1. NaCl-type BiTb, valence-band holes: HSE06 Seebeck coefficient S at T = 300 K and doping concentration 1e+18 cm⁻³ -5 μV/K, Seebeck coefficient S at T = 300 K and doping concentration 1e+19 cm⁻³ -5 μV/K, Seebeck coefficient S at T = 300 K and doping concentration 1e+20 cm⁻³ -4 μV/K, Seebeck coefficient S at T = 300 K and doping concentration 1e+21 cm⁻³ 4 μV/K
2. B1 SrO, conduction electrons: HSE06+SOC Seebeck coefficient S at T = 300 K and doping concentration 1e+18 cm⁻³ -515 μV/K, Seebeck coefficient S at T = 300 K and doping concentration 1e+19 cm⁻³ -318 μV/K, Seebeck coefficient S at T = 300 K and doping concentration 1e+20 cm⁻³ -139 μV/K, Seebeck coefficient S at T = 300 K and doping concentration 1e+21 cm⁻³ -36 μV/K
3. AgCuZrTe3 (C2/m), electrons: r2SCAN+SOC (remark: The undoped crystal's own electrons and holes change the coefficient by 10 μV/K or more up to 10¹⁸ per cm³ at 300 K, up to 10¹⁹ at 600 K and up to 10²⁰ at 900 K, and the second set's often at heavier doping and lower temperature too. Those values, of which some even have their sign reversed, hang on the gap, and on giving electrons and holes the same relaxation time. r2SCAN usually makes a gap too narrow. HSE06 gives these bands a gap of 0.54 eV) Seebeck coefficient S at T = 300 K and doping concentration 1e+18 cm⁻³ -526 μV/K, Seebeck coefficient S at T = 300 K and doping concentration 1e+19 cm⁻³ -390 μV/K, Seebeck coefficient S at T = 300 K and doping concentration 1e+20 cm⁻³ -190 μV/K, Seebeck coefficient S at T = 300 K and doping concentration 1e+21 cm⁻³ -21 μV/K
4. In₂CdSiAs₄ (I4̄2m), valence-band holes: HSE06+SOC Seebeck coefficient S at T = 300 K and doping concentration 1e+18 cm⁻³ 449 μV/K, Seebeck coefficient S at T = 300 K and doping concentration 1e+19 cm⁻³ 264 μV/K, Seebeck coefficient S at T = 300 K and doping concentration 1e+20 cm⁻³ 121 μV/K, Seebeck coefficient S at T = 300 K and doping concentration 1e+21 cm⁻³ 44 μV/K
5. MgGeSe₂ (P3̄m1), conduction electrons: r2SCAN+SOC Seebeck coefficient S at T = 300 K and doping concentration 1e+18 cm⁻³ -300 μV/K, Seebeck coefficient S at T = 300 K and doping concentration 1e+19 cm⁻³ -143 μV/K, Seebeck coefficient S at T = 300 K and doping concentration 1e+20 cm⁻³ -112 μV/K, Seebeck coefficient S at T = 300 K and doping concentration 1e+21 cm⁻³ -48 μV/K
6. PdLi₂ (P6/mmm), conduction electrons: r2SCAN+SOC (remark: The undoped crystal's own electrons and holes change the coefficient by 10 μV/K or more up to 10²¹ per cm³ at 300 K, up to 10²¹ at 600 K and up to 10²¹ at 900 K, and the second set's often at heavier doping and lower temperature too. Those values hang on the overlap, and on giving electrons and holes the same relaxation time. HSE06 gives these bands no gap) Seebeck coefficient S at T = 300 K and doping concentration 1e+18 cm⁻³ -3 μV/K, Seebeck coefficient S at T = 300 K and doping concentration 1e+19 cm⁻³ -3 μV/K, Seebeck coefficient S at T = 300 K and doping concentration 1e+20 cm⁻³ -3 μV/K, Seebeck coefficient S at T = 300 K and doping concentration 1e+21 cm⁻³ -4 μV/K
7. Ti₂SrBaO₆ (I4mm), valence-band holes: r2SCAN+SOC Seebeck coefficient S at T = 300 K and doping concentration 1e+18 cm⁻³ 630 μV/K, Seebeck coefficient S at T = 300 K and doping concentration 1e+19 cm⁻³ 433 μV/K, Seebeck coefficient S at T = 300 K and doping concentration 1e+20 cm⁻³ 241 μV/K, Seebeck coefficient S at T = 300 K and doping concentration 1e+21 cm⁻³ 81 μV/K
8. IrPTe (P2₁3), conduction electrons: r2SCAN+SOC (remark: The undoped crystal's own electrons and holes change the coefficient by 10 μV/K or more up to 10¹⁸ per cm³ at 900 K, and the second set's often at heavier doping and lower temperature too. Those values hang on the gap, and on giving electrons and holes the same relaxation time. r2SCAN usually makes a gap too narrow. HSE06 gives these bands a gap of 1.45 eV) Seebeck coefficient S at T = 300 K and doping concentration 1e+18 cm⁻³ -442 μV/K, Seebeck coefficient S at T = 300 K and doping concentration 1e+19 cm⁻³ -249 μV/K, Seebeck coefficient S at T = 300 K and doping concentration 1e+20 cm⁻³ -91 μV/K, Seebeck coefficient S at T = 300 K and doping concentration 1e+21 cm⁻³ -30 μV/K
9. FeAs4 (C2/m), electrons: r2SCAN+SOC (remark: The undoped crystal's own electrons and holes change the coefficient by 10 μV/K or more up to 10¹⁸ per cm³ at 300 K, up to 10¹⁹ at 600 K and up to 10²⁰ at 900 K, and the second set's often at heavier doping and lower temperature too. Those values, of which some even have their sign reversed, hang on the gap, and on giving electrons and holes the same relaxation time. r2SCAN usually makes a gap too narrow. HSE06 gives these bands a gap of 0.66 eV) Seebeck coefficient S at T = 300 K and doping concentration 1e+18 cm⁻³ -332 μV/K, Seebeck coefficient S at T = 300 K and doping concentration 1e+19 cm⁻³ -193 μV/K, Seebeck coefficient S at T = 300 K and doping concentration 1e+20 cm⁻³ -106 μV/K, Seebeck coefficient S at T = 300 K and doping concentration 1e+21 cm⁻³ -82 μV/K
10. TiScCuS₄ (Imma), valence-band holes: r2SCAN+SOC (remark: The undoped crystal's own electrons and holes change the coefficient by 10 μV/K or more up to 10²⁰ per cm³ at 300 K, up to 10²⁰ at 600 K and up to 10²⁰ at 900 K, and the second set's often at heavier doping and lower temperature too. Those values hang on the overlap, and on giving electrons and holes the same relaxation time. r2SCAN can close a real gap. HSE06 gives these bands a gap of 0.34 eV) Seebeck coefficient S at T = 300 K and doping concentration 1e+18 cm⁻³ 22 μV/K, Seebeck coefficient S at T = 300 K and doping concentration 1e+19 cm⁻³ 36 μV/K, Seebeck coefficient S at T = 300 K and doping concentration 1e+20 cm⁻³ 91 μV/K, Seebeck coefficient S at T = 300 K and doping concentration 1e+21 cm⁻³ 44 μV/K
11. CdYb₂Sb₂ (Cmc2₁), conduction electrons: r2SCAN+SOC (remark: The undoped crystal's own electrons and holes change the coefficient by 10 μV/K or more up to 10²⁰ per cm³ at 300 K, up to 10²¹ at 600 K and up to 10²¹ at 900 K, and the second set's often at heavier doping and lower temperature too. Those values hang on the overlap, and on giving electrons and holes the same relaxation time. r2SCAN can close a real gap. HSE06 gives these bands no gap) Seebeck coefficient S at T = 300 K and doping concentration 1e+18 cm⁻³ -66 μV/K, Seebeck coefficient S at T = 300 K and doping concentration 1e+19 cm⁻³ -66 μV/K, Seebeck coefficient S at T = 300 K and doping concentration 1e+20 cm⁻³ -64 μV/K, Seebeck coefficient S at T = 300 K and doping concentration 1e+21 cm⁻³ -38 μV/K
12. AuIn5S8 (F-43m), holes: r2SCAN+SOC (remark: The undoped crystal's own electrons and holes change the coefficient by 10 μV/K or more up to 10²⁰ per cm³ at 300 K, up to 10²⁰ at 600 K and up to 10²¹ at 900 K, and the second set's often at heavier doping and lower temperature too. Those values, of which some even have their sign reversed, hang on the gap, and on giving electrons and holes the same relaxation time. r2SCAN usually makes a gap too narrow. HSE06 gives these bands a gap of 0.56 eV) Seebeck coefficient S at T = 300 K and doping concentration 1e+18 cm⁻³ -96 μV/K, Seebeck coefficient S at T = 300 K and doping concentration 1e+19 cm⁻³ 59 μV/K, Seebeck coefficient S at T = 300 K and doping concentration 1e+20 cm⁻³ 320 μV/K, Seebeck coefficient S at T = 300 K and doping concentration 1e+21 cm⁻³ 141 μV/K
13. HoHO (F4̄3m), valence-band holes: HSE06 Seebeck coefficient S at T = 300 K and doping concentration 1e+18 cm⁻³ 756 μV/K, Seebeck coefficient S at T = 300 K and doping concentration 1e+19 cm⁻³ 558 μV/K, Seebeck coefficient S at T = 300 K and doping concentration 1e+20 cm⁻³ 361 μV/K, Seebeck coefficient S at T = 300 K and doping concentration 1e+21 cm⁻³ 179 μV/K
14. InScSe₃ (Cmc2₁), valence-band holes: r2SCAN+SOC (remark: The undoped crystal's own electrons and holes change the coefficient by 10 μV/K or more up to 10¹⁹ per cm³ at 900 K, and the second set's often at heavier doping and lower temperature too. Those values hang on the gap, and on giving electrons and holes the same relaxation time. r2SCAN usually makes a gap too narrow. HSE06 gives these bands a gap of 1.29 eV) Seebeck coefficient S at T = 300 K and doping concentration 1e+18 cm⁻³ 474 μV/K, Seebeck coefficient S at T = 300 K and doping concentration 1e+19 cm⁻³ 279 μV/K, Seebeck coefficient S at T = 300 K and doping concentration 1e+20 cm⁻³ 109 μV/K, Seebeck coefficient S at T = 300 K and doping concentration 1e+21 cm⁻³ 33 μV/K
15. CaZnSn (P63mc), electrons: r2SCAN+SOC (remark: The undoped crystal's own electrons and holes change the coefficient by 10 μV/K or more up to 10²⁰ per cm³ at 300 K, up to 10²¹ at 600 K and up to 10²¹ at 900 K, and the second set's often at heavier doping and lower temperature too. Those values hang on the overlap, and on giving electrons and holes the same relaxation time. r2SCAN can close a real gap) Seebeck coefficient S at T = 300 K and doping concentration 1e+18 cm⁻³ -17 μV/K, Seebeck coefficient S at T = 300 K and doping concentration 1e+19 cm⁻³ -17 μV/K, Seebeck coefficient S at T = 300 K and doping concentration 1e+20 cm⁻³ -19 μV/K, Seebeck coefficient S at T = 300 K and doping concentration 1e+21 cm⁻³ -25 μV/K
16. ZnCaSi₃O₈ (P1̄), conduction electrons: HSE06+SOC Seebeck coefficient S at T = 300 K and doping concentration 1e+18 cm⁻³ -401 μV/K, Seebeck coefficient S at T = 300 K and doping concentration 1e+19 cm⁻³ -211 μV/K, Seebeck coefficient S at T = 300 K and doping concentration 1e+20 cm⁻³ -67 μV/K
17. HgAg₂GeSe₂S₂ (Fmm2), conduction electrons: HSE06+SOC Seebeck coefficient S at T = 300 K and doping concentration 1e+18 cm⁻³ -222 μV/K, Seebeck coefficient S at T = 300 K and doping concentration 1e+19 cm⁻³ -77 μV/K, Seebeck coefficient S at T = 300 K and doping concentration 1e+20 cm⁻³ -23 μV/K
18. Co3InSnS2 (R-3m), electrons: r2SCAN+SOC (remark: The undoped crystal's own electrons and holes change the coefficient by 10 μV/K or more up to 10¹⁹ per cm³ at 300 K, up to 10²⁰ at 600 K and up to 10²¹ at 900 K, and the second set's often at heavier doping and lower temperature too. Those values, of which some even have their sign reversed, hang on the gap, and on giving electrons and holes the same relaxation time. r2SCAN usually makes a gap too narrow. HSE06 gives these bands a gap of 0.62 eV) Seebeck coefficient S at T = 300 K and doping concentration 1e+18 cm⁻³ 17 μV/K, Seebeck coefficient S at T = 300 K and doping concentration 1e+19 cm⁻³ -473 μV/K, Seebeck coefficient S at T = 300 K and doping concentration 1e+20 cm⁻³ -368 μV/K, Seebeck coefficient S at T = 300 K and doping concentration 1e+21 cm⁻³ -180 μV/K
19. RbPO₃ (P2₁/c), valence-band holes: HSE06+SOC (remark: The holes are so heavy that they may hop rather than move in bands, which the calculation assumes) Seebeck coefficient S at T = 300 K and doping concentration 1e+18 cm⁻³ 754 μV/K, Seebeck coefficient S at T = 300 K and doping concentration 1e+19 cm⁻³ 555 μV/K, Seebeck coefficient S at T = 300 K and doping concentration 1e+20 cm⁻³ 357 μV/K, Seebeck coefficient S at T = 300 K and doping concentration 1e+21 cm⁻³ 163 μV/K
20. Sr2BiInO6 (P21/c), holes: r2SCAN+SOC Seebeck coefficient S at T = 300 K and doping concentration 1e+18 cm⁻³ 696 μV/K, Seebeck coefficient S at T = 300 K and doping concentration 1e+19 cm⁻³ 498 μV/K, Seebeck coefficient S at T = 300 K and doping concentration 1e+20 cm⁻³ 304 μV/K, Seebeck coefficient S at T = 300 K and doping concentration 1e+21 cm⁻³ 140 μV/K
21. BeBr₂ (Ibam), conduction electrons: HSE06+SOC Seebeck coefficient S at T = 300 K and doping concentration 1e+18 cm⁻³ -436 μV/K, Seebeck coefficient S at T = 300 K and doping concentration 1e+19 cm⁻³ -246 μV/K, Seebeck coefficient S at T = 300 K and doping concentration 1e+20 cm⁻³ -96 μV/K, Seebeck coefficient S at T = 300 K and doping concentration 1e+21 cm⁻³ -45 μV/K
22. BiMg₂O₆P (Cmcm), conduction electrons: HSE06+SOC Seebeck coefficient S at T = 300 K and doping concentration 1e+18 cm⁻³ -604 μV/K, Seebeck coefficient S at T = 300 K and doping concentration 1e+19 cm⁻³ -406 μV/K, Seebeck coefficient S at T = 300 K and doping concentration 1e+20 cm⁻³ -210 μV/K, Seebeck coefficient S at T = 300 K and doping concentration 1e+21 cm⁻³ -47 μV/K
23. SnZnSbAs (R3m), conduction electrons: r2SCAN+SOC (remark: The undoped crystal's own electrons and holes change the coefficient by 10 μV/K or more up to 10¹⁹ per cm³ at 300 K, up to 10¹⁹ at 600 K and up to 10²⁰ at 900 K, and the second set's often at heavier doping and lower temperature too. Those values hang on the overlap, and on giving electrons and holes the same relaxation time. r2SCAN can close a real gap. HSE06 gives these bands a gap of 0.24 eV) Seebeck coefficient S at T = 300 K and doping concentration 1e+18 cm⁻³ -63 μV/K, Seebeck coefficient S at T = 300 K and doping concentration 1e+19 cm⁻³ -137 μV/K, Seebeck coefficient S at T = 300 K and doping concentration 1e+20 cm⁻³ -66 μV/K
24. Sr6SbP3 (P21/m), holes: r2SCAN+SOC (remark: The undoped crystal's own electrons and holes change the coefficient by 10 μV/K or more up to 10¹⁸ per cm³ at 900 K, and the second set's often at heavier doping and lower temperature too. Those values hang on the gap, and on giving electrons and holes the same relaxation time. r2SCAN usually makes a gap too narrow. HSE06 gives these bands a gap of 1.28 eV) Seebeck coefficient S at T = 300 K and doping concentration 1e+18 cm⁻³ 572 μV/K, Seebeck coefficient S at T = 300 K and doping concentration 1e+19 cm⁻³ 374 μV/K, Seebeck coefficient S at T = 300 K and doping concentration 1e+20 cm⁻³ 180 μV/K, Seebeck coefficient S at T = 300 K and doping concentration 1e+21 cm⁻³ 5 μV/K